Computed values

According to SevenNet-0 (machine-learned potential), Bi4NO4I (C2/m) has a volume of the conventional unit cell (Z = 2) of 392.9 Å³ and a volume per atom of 19.65 Å³.

According to PET-OMAD-S (machine-learned potential), Al2In3P5 (I-4m2) has a volume of the conventional unit cell of 465.9 Å³ and a number of formula units Z of 2.

At the r2SCAN meta-GGA level, Mo2VTi (P4/mmm) shows a volume of the conventional unit cell of 59.92 Å³ and a number of formula units Z of 1.

According to HSE06 hybrid DFT, Ga2Sc4O9 (Cmc21) has a volume of the conventional unit cell (60 atoms) of 674.4 Å³.

According to PET-MAD-S 1.6 (machine-learned potential), B2 InPd has a volume of the conventional unit cell of 35.10 Å³ and a number of formula units Z of 1.

At the PET-OMAD-S (machine-learned potential) level, BaPdCdGa (R3m) shows a volume of the conventional unit cell (hexagonal axes) of 307.8 Å³, a number of formula units Z of 3 and a volume per atom of 25.65 Å³.

At the r2SCAN+rVV10 level, C24H26Cl2N4O12 (P2/c) shows a volume of the conventional unit cell of 640.6 Å³ and a number of formula units Z of 1.

At the rev-vdW-DF2 level, MoSeTe (P-6m2) shows a volume of the conventional unit cell (Z = 2) of 137.9 Å³.

At the r2SCAN meta-GGA level, RhPd2Pt2 (C2/m) shows a volume of the conventional unit cell (Z = 2) of 148.4 Å³ and a volume per atom of 14.84 Å³.

According to r2SCAN+rVV10, Mo3HfSSe5Te2 (Pm) has a volume of the conventional unit cell (Z = 1) of 267.9 Å³.

At the DFT (PBEsol) level, Cu3FeSb4Te4 (Pm) (remark: not the ground state) shows a volume of the conventional unit cell of 330.7 Å³, a number of atoms in the cell of 12 and a volume per atom of 27.56 Å³.

At the r2SCAN meta-GGA level, Ba2SrZr2O7 (I4/mmm) shows a volume of the conventional unit cell (24 atoms) of 378.7 Å³.

At the DFT (PBE) level, SnHgCaSr (I-4m2) shows a volume of the conventional unit cell (8 atoms) of 247.0 Å³.

At the r2SCAN+rVV10 level, Sr2PbTe3 (Immm) shows a volume of the conventional unit cell of 434.6 Å³ and a number of atoms in the cell of 12.

At the PET-OMAD-S (machine-learned potential) level, InGa5Al2Sb8 (R3m) shows a volume of the conventional unit cell (hexagonal axes) of 1412 Å³ and a number of atoms in the cell of 48.

At the r2SCAN+D3(BJ) level, AlCsH4 (F-43m) shows a volume of the conventional unit cell (24 atoms) of 491.2 Å³.

At the DFT (PBEsol) level, TcRbF6 (R-3m) shows a volume of the conventional unit cell (hexagonal axes) of 390.9 Å³ and a number of atoms in the cell of 24.

According to PET-OMat-S (machine-learned potential), Mo2Co3Ni3 (Pmmm) has a volume of the conventional unit cell of 93.43 Å³, a number of formula units Z of 1 and a volume per atom of 11.68 Å³.

At the DFT (PBEsol) level, IrCuIn4 (P4/mmm) shows a volume of the conventional unit cell (Z = 1) of 124.8 Å³.

At the PET-MAD-S 1.6+D3(BJ) (machine-learned potential) level, Be2SrP2 (I4/mmm) shows a volume of the conventional unit cell of 165.9 Å³ and a number of atoms in the cell of 10.

At the AM05 level, Al3Cu2Y (P6/mmm) shows a volume of the conventional unit cell (Z = 1) of 97.59 Å³.

According to r2SCAN meta-GGA, Hf2NbCN2 (P3m1) has a volume of the conventional unit cell (Z = 1) of 69.53 Å³ and a volume per atom of 11.59 Å³.

According to r2SCAN+rVV10, SnGeSiS6 (P1) has a volume of the conventional unit cell (27 atoms) of 621.5 Å³.

At the PET-OMat-S (machine-learned potential) level, AuLa2 (P-3m1) shows a volume of the conventional unit cell of 100.0 Å³ and a number of formula units Z of 1.